First-principles data

According to DFT-r2SCAN, tetragonal Ti3ZnIn2 (P4/mmm, no. 123) has a unit cell volume of 107.4 Å³ and a number of atoms in the cell of 6.